## VAu (P4/mmm)
PET-OMat-S (machine-learned potential) results
softest optical mode frequency at q = 0 (negative if unstable): 141.2 cm⁻¹

## MgY2ScC (P4/mmm)
hybrid DFT (HSE06) results
softest optical mode frequency at q = 0 (negative if unstable): 122.0 cm⁻¹

## In3Al2P4N (R3m)
PET-MAD-S 1.6 (machine-learned potential) results
softest optical mode frequency at q = 0 (negative if unstable): -39.63 cm⁻¹

## Na2ThP2 (P-3m1), +4.5% uniaxial strain along [0001], other dimensions held
DFT-PBEsol results
softest optical mode frequency at q = 0 (negative if unstable): 118.4 cm⁻¹
orientationally averaged electronic relative permittivity ε_r,∞: 9.690
long-wavelength refractive index n_∞ averaged over polarisation directions: 3.113

## Na2In2S3Se (C2)
hybrid DFT (HSE06) results
softest optical mode frequency at q = 0 (negative if unstable): 69.35 cm⁻¹

## Nb2Mn3Si (R-3m)
DFT (r2SCAN) results
softest optical mode frequency at q = 0 (negative if unstable): 151.2 cm⁻¹

## CrGe (P213), +1.5% biaxial strain in the (001) plane, other dimensions held
DFT (r2SCAN) results
softest optical mode frequency at q = 0 (negative if unstable): 113.8 cm⁻¹

## Ta4W3Mo4 (C2/m)
PET-OMAD-S (machine-learned potential) results
softest optical mode frequency at q = 0 (negative if unstable): 54.47 cm⁻¹

## W3MoS4O4 (Pm), [100] axis strained uniaxially by -2%
r²SCAN+D3(BJ) results
softest optical mode frequency at q = 0 (negative if unstable): 17.48 cm⁻¹

## Co3Ga2B2 (Cmmm)
DFT (r2SCAN) results
softest optical mode frequency at q = 0 (negative if unstable): 80.23 cm⁻¹

## CS14 (R-3m), under an applied pressure of 3 GPa
rVV10 results
softest optical mode frequency at q = 0 (negative if unstable): 38.26 cm⁻¹

## W2IrCo (I4/mmm)
DFT-PBEsol results
softest optical mode frequency at q = 0 (negative if unstable): 137.9 cm⁻¹